Calculated properties

Al2SbP (space group I-42d) was studied in r²SCAN+rVV10 and r²SCAN, where its hole Frohlich coupling equals 0.229, its hole polaron binding equals 12 meV and its mean longitudinal polar phonon equals 52 meV.
SrBiCuOSe2 (space group P21/m) was studied in DFT-r2SCAN, where its hole Frohlich coupling equals 2.71 and its hole polaron binding equals 68 meV.
Ba6TeSe2S3 (space group No. 12) was studied in r²SCAN+rVV10 and r²SCAN, where its hole Frohlich coupling equals 2.68, its hole polaron binding equals 71 meV, its hole polaron mass equals 1.3 m_e and its mean longitudinal polar phonon equals 25 meV.
Within DFT-r2SCAN, lithium hexatitanate (Li2Ti6O13) (space group No. 12) is found to have a hole Frohlich coupling of 7.90 and a mean longitudinal polar phonon of 88 meV.
Within DFT-r2SCAN, indium orthoniobate (InNbO4) (space group No. 30) is found to have a hole Frohlich coupling of 3.29, a hole polaron binding of 258 meV, a hole polaron mass of 5.4 m_e and a mean longitudinal polar phonon of 75 meV.
kermesite (Sb2OS2) (space group P-1) was studied in r²SCAN+rVV10 and r²SCAN, where its hole Frohlich coupling equals 2.25, its hole polaron binding equals 81 meV and its mean longitudinal polar phonon equals 35 meV.
Within DFT-r2SCAN, double perovskite lanthanum zinc titanate is found to have a hole Frohlich coupling of 2.62, a hole polaron binding of 191 meV, a hole polaron mass of 1.9 m_e and a mean longitudinal polar phonon of 71 meV.
Within DFT-r2SCAN, SrNbF7 (space group No. 11) is found to have a hole Frohlich coupling of 11.7 and a mean longitudinal polar phonon of 44 meV.